Computed values

r2SCAN meta-GGA predicts that In1 O3 Sn1 in P-31m, #162 has a volume of the unit cell (10 atoms) of 172.1 Å³.

r2SCAN meta-GGA predicts that Fe3Ni13 in P-6m2 has a volume of the unit cell of 172.2 Å³ and a number of atoms in the cell of 16.

DFT (PBEsol) gives Rb2PdF3Br in Amm2 a volume of the unit cell of 314.0 Å³ and a number of formula units Z of 2.

r2SCAN meta-GGA predicts that C1 O3 Ti3 in P2<sub>1</sub>/m, #11 has a volume of the unit cell (Z = 2) of 149.0 Å³ and a volume per atom of 10.64 Å³.

HSE06 hybrid DFT gives Cu3AsSe4 in P-43m a volume of the unit cell (Z = 1) of 172.9 Å³.

r2SCAN meta-GGA gives B2 K1 Nb1 O6 in R-3, #148 a volume of the unit cell (hexagonal axes, 30 atoms) of 375.9 Å³.

DFT (PBEsol) gives potarite (PdHg) in P4/mmm a volume of the unit cell of 34.13 Å³ and a number of formula units Z of 1.

r²SCAN+rVV10 predicts that Be1 Cd3 S4 in I-42m, #121 has a volume of the unit cell (Z = 2) of 348.5 Å³ and a volume per atom of 21.78 Å³.

DFT (PBE) predicts that Mg3 O4 Zn1 in Cmmm, #65 has a volume of the unit cell of 155.8 Å³ and a number of formula units Z of 2.

PET-MAD-S 1.6 (machine-learned potential) gives NaLiMg2I6 in Cm a volume of the unit cell of 744.0 Å³ and a number of formula units Z of 2.

r2SCAN meta-GGA gives O4 Sr1 Yb3 in Pm-3m, #221 a volume of the unit cell of 116.2 Å³ and a number of formula units Z of 1.

r2SCAN meta-GGA predicts that Fe2 Ge1 Mn1 in Cmcm, #63 has a volume of the unit cell of 203.2 Å³ and a number of formula units Z of 4.

r²SCAN+rVV10 predicts that F14 O10 Re4 Xe3 in P-1, #2 has a volume of the unit cell (31 atoms) of 499.4 Å³.

BLYP gives C15 ZrCo2 in Fd-3m a volume of the unit cell (Z = 8) of 340.6 Å³ and a volume per atom of 14.19 Å³.

DFT (PBEsol) gives ilmenite CdSnO3 in R-3 a volume of the unit cell (hexagonal axes) of 391.9 Å³ and a number of atoms in the cell of 30.

r2SCAN meta-GGA predicts that Co1 Ni8 Sn4 Te8 in P6<sub>3</sub>/mmc, #194 has a volume of the unit cell (Z = 2) of 846.3 Å³.

r²SCAN+U gives O4 Ti1 V1 in Cmmm, #65 a volume of the unit cell of 243.8 Å³, a number of formula units Z of 4 and a volume per atom of 10.16 Å³.

PBE+D3(BJ) gives AgSbCl4 in C2/m a volume of the unit cell of 321.8 Å³ and a number of atoms in the cell of 12.

r²SCAN+U gives B2 O5 V2 in P-1, #2 a volume of the unit cell of 181.4 Å³ and a number of atoms in the cell of 18.

r2SCAN meta-GGA gives HfGe in Pnma a volume of the unit cell (8 atoms) of 145.3 Å³.

PET-MAD-S 1.6 (machine-learned potential) gives Al4Sb3Bi in Pmm2 a volume of the unit cell (Z = 1) of 241.6 Å³ and a volume per atom of 30.21 Å³.

DFT (PBEsol) predicts that O2 Se2 Sr2 Zr1 in I4/mmm, #139 has a volume of the unit cell (Z = 2) of 279.5 Å³.

r2SCAN meta-GGA predicts that As1 Cu1 N2 U2 in P6<sub>3</sub>/mmc, #194 has a volume of the unit cell of 202.6 Å³, a number of formula units Z of 2 and a volume per atom of 16.88 Å³.

r2SCAN meta-GGA predicts that ZrCo3Ga2 in P-3m1 has a volume of the unit cell of 158.8 Å³, a number of formula units Z of 2 and a volume per atom of 13.23 Å³.

MS-B86bl predicts that Al2 Ba3 O9 Zr1 in P-3m1, #164 has a volume of the unit cell of 197.2 Å³ and a number of formula units Z of 1.

HSE06 hybrid DFT gives Al2 In1 N5 Sc2 in I4mm, #107 a volume of the unit cell of 209.9 Å³, a number of formula units Z of 2 and a volume per atom of 10.50 Å³.

MACE-MPA-0 (machine-learned potential) gives As2 Cu2 Y1 in P-3m1, #164 a volume of the unit cell (Z = 1) of 93.99 Å³.

r2SCAN meta-GGA gives F1 Nb1 O7 Ta2 in Cmmm, #65 a volume of the unit cell (22 atoms) of 312.4 Å³.

DFT-LDA predicts that rhombohedral tungsten disulphide has a volume of the unit cell (hexagonal axes) of 153.6 Å³ and a number of atoms in the cell of 9.

r2SCAN meta-GGA gives Ca4 O9 Ta2 in P3, #143 a volume of the unit cell of 198.8 Å³ and a number of formula units Z of 1.

DFT (PBE) predicts that Dy7 Er4 Mn4 Pb9 in Cmmm, #65 has a volume of the unit cell of 1234 Å³ and a number of atoms in the cell of 48.

DFT (PBEsol) gives AlB2-type zirconium diboride a volume of the unit cell of 30.23 Å³, a number of formula units Z of 1 and a volume per atom of 10.08 Å³.